Within DFT-r2SCAN, silicon(IV) oxide (SiO2) (Ibam, orthorhombic) (-3.6% strain along the [100] axis, no transverse cell relaxation) is found to have an average nearest-neighbor distance ⟨dNN⟩ of 1.608 Å, a shortest O–neighbor distance in the first coordination shell of 1.605 Å and a distance from oxygen to the furthest atom in its first coordination sphere of 1.625 Å.
Within DFT-r2SCAN, Hf6CNO (P312, trigonal) (-4.5% strain along the [1-100] axis, no transverse cell relaxation) is found to have an average nearest-neighbor distance ⟨dNN⟩ of 2.204 Å, a shortest O–neighbor distance in the first coordination shell of 2.225 Å and a distance from oxygen to the furthest atom in its first coordination sphere of 2.289 Å.
C6Cl4O2 (P2_1/c, monoclinic) ((001) in-plane biaxial strain of +1.5%, no out-of-plane cell relaxation) was studied in HSE06+D3, where its average nearest-neighbor distance ⟨dNN⟩ equals 1.413 Å, its shortest O–neighbor distance in the first coordination shell equals 1.212 Å and its distance from oxygen to the furthest atom in its first coordination sphere equals 1.212 Å.
Within DFT-r2SCAN, a (10-10)-oriented surface of Hf4CN3 (P-3m1, trigonal) (10.9 Å thin film) is found to have an average nearest-neighbor distance ⟨dNN⟩ of 2.221 Å, a z_max − z_min of the slab's atomic positions of 9.716 Å and a min. internuclear distance of 2.163 Å.
Within DFT-r2SCAN, a (001)-oriented surface of LaPt2Ge (Cmcm, orthorhombic) (12.5 Å thin film) is found to have an average nearest-neighbor distance ⟨dNN⟩ of 2.589 Å, a z_max − z_min of the slab's atomic positions of 11.13 Å and a min. internuclear distance of 2.425 Å.
Ti2TaNbGe2 (P-4m2) (on the lattice of Sc2TaNbGe2) was studied in DFT-r2SCAN, where its average nearest-neighbor distance ⟨dNN⟩ equals 2.737 Å and its avg. NN distance at the Ti site (5 neighbors) equals 2.812 Å.
Sr2MgCu (P4mm, tetragonal) (at the lattice parameters of Sr2MgAg) was studied in DFT-r2SCAN, where its average nearest-neighbor distance ⟨dNN⟩ equals 3.129 Å and its avg. NN distance at the Cu site (4 neighbors) equals 2.910 Å.
SnGe3S4 (Pm, monoclinic) (at the lattice parameters of SnGe3Se4) was studied in r²SCAN+rVV10, where its average nearest-neighbor distance ⟨dNN⟩ equals 2.453 Å and its avg. NN distance at the S site (3 neighbors) equals 2.513 Å.
Within DFT-r2SCAN, MoIr (Pnma) (-3% uniaxial strain along [001], other dimensions held) is found to have an average nearest-neighbor distance ⟨dNN⟩ of 2.687 Å, a shortest Ir–neighbor distance in the first coordination shell of 2.676 Å and a distance from iridium to the furthest atom in its first coordination sphere of 2.787 Å.
Within DFT-r2SCAN, a (001)-oriented surface of ScRhAs (Pnma, orthorhombic) (11.2 Å thin film) is found to have an average nearest-neighbor distance ⟨dNN⟩ of 2.560 Å, a z_max − z_min of the slab's atomic positions of 9.942 Å and a min. internuclear distance of 2.397 Å.
Within DFT-HSE06, the (101) surface of Cs2GeCl4Br2 (I4/mmm) (11.9 Å film) is found to have an average nearest-neighbor distance ⟨dNN⟩ of 2.652 Å, a z_max − z_min of the slab's atomic positions of 9.195 Å and a min. internuclear distance of 2.298 Å.
ScSbGa2O6 (R3, rhombohedral) (at the lattice parameters of ScSbIn2O6) was studied in DFT-r2SCAN, where its average nearest-neighbor distance ⟨dNN⟩ equals 1.958 Å and its avg. NN distance at the Ga site (6 neighbors) equals 2.159 Å.